Crystal  Space group  Method  Remark  Result
C40 titanium disilicide  -  DFT-PBEsol  -  cell volume (9 atoms) 124.3 Å³
hexagonal Bi3TiBa  P6_3/mmc  DFT-PBEsol  -  cell volume (10 atoms) 304.0 Å³
Al2AsBi  I-42d  DFT-PBEsol  -  cell volume (16 atoms) 432.5 Å³
orthorhombic Mn5NiO12  Cmmm  r2SCAN+U  -  cell volume (36 atoms) 328.7 Å³
Cs2KCl  P4/nmm  DFT-PBE  -  cell volume (8 atoms) 667.6 Å³
monoclinic Zn2IrRuMg2  Pm  DFT-r2SCAN  -  cell volume (Z = 1) 88.15 Å³; volume per atom 14.69 Å³
Mg2Cu  P-3m1  DFT-PBEsol  -  cell volume 109.6 Å³; number of atoms in the cell 6; volume per atom 18.27 Å³
Ba4Mg3Cd  P4/mmm  DFT-r2SCAN  -  cell volume (8 atoms) 326.8 Å³
trigonal CrScPoO6  P-31c  DFT-r2SCAN  -  cell volume (18 atoms) 211.7 Å³
Ba10N4SeS3  P1  PET-OMAD-S (machine-learned potential)  -  cell volume 540.9 Å³; number of formula units Z 1; volume per atom 30.05 Å³
hexagonal LuLiH3  P6_3/mmc  DFT-r2SCAN  -  cell volume 101.4 Å³; number of formula units Z 2; volume per atom 10.14 Å³
monoclinic Zr4Pb3SrSe12  Pm  DFT-r2SCAN  -  cell volume (20 atoms) 547.7 Å³; volume per atom 27.39 Å³
monoclinic In3Zn3AsP2Te3  Cm  DFT-r2SCAN  -  cell volume (Z = 2) 661.9 Å³
hexagonal hafnium disulfide  P6_3/mmc  optB86b-vdW  -  cell volume 132.4 Å³; number of formula units Z 2
Li2In  P-3m1  DFT-r2SCAN  -  cell volume (6 atoms) 112.9 Å³
cubic ZnPtHfMg  F-43m  optPBE-vdW  -  cell volume 277.2 Å³; number of atoms in the cell 16
monoclinic FeBaSO  P2_1/m  DFT-PBEsol  doubtful: it relaxed to a cell whose proportions differ from the given one's by over 8%  cell volume 146.8 Å³; number of atoms in the cell 8
tetragonal Co3Cr  I4/mmm  SevenNet-0 (machine-learned potential)  -  cell volume 85.71 Å³; number of atoms in the cell 8
tetragonal Sn2Ag3Pd5  I4/m  DFT-r2SCAN  -  cell volume (40 atoms) 664.4 Å³
orthorhombic TiGeSi  F222  PET-OMat-S (machine-learned potential)  -  cell volume (Z = 8) 363.9 Å³
Ga2GeTe  R3m  MACE-MPA-0 (machine-learned potential)  -  cell volume (hexagonal axes) 323.7 Å³; number of atoms in the cell 12
orthorhombic Hf2P2TeSe  Imm2  DFT-PBEsol  -  cell volume 232.4 Å³; number of atoms in the cell 12; volume per atom 19.37 Å³
Sc6CoNi3Zn2  I4mm  HISS  doubtful: the cells may be in different spin or electronic states, so their differences needn't come from the stated change  cell volume (Z = 2) 395.0 Å³
AgGaC  F-43m  PET-OMAD-S (machine-learned potential)  -  cell volume (12 atoms) 162.4 Å³; volume per atom 13.53 Å³
cubic perovskite potassium cadmium fluoride  -  DFT-PBEsol  -  cell volume 85.01 Å³; number of formula units Z 1
monoclinic C7H6N4O2  P2_1/c  r2SCAN+rVV10  -  cell volume (76 atoms) 679.4 Å³
Ta2WTiO8  Pm  CHGNet 0.3.0 (machine-learned potential)  doubtful: it relaxed to a cell whose proportions differ from the given one's by over 8%  cell volume 145.2 Å³; number of atoms in the cell 12
rhombohedral V2Ta2PbO11  R-3m  DFT-HSE06  -  cell volume (hexagonal axes) 725.2 Å³; number of formula units Z 3
Ga4AlP5  I-4m2  DFT (LDA)  -  cell volume (20 atoms) 395.5 Å³
monoclinic Al4BaSe7  Pc  revTPSS  -  cell volume (Z = 2) 635.8 Å³
W3Se4  P63/m  r2SCAN+SOC  -  cell volume 288.7 Å³; number of formula units Z 2; volume per atom 20.62 Å³
monoclinic TeSO4  Cc  r2SCAN+rVV10  -  cell volume 346.3 Å³; number of atoms in the cell 24; volume per atom 14.43 Å³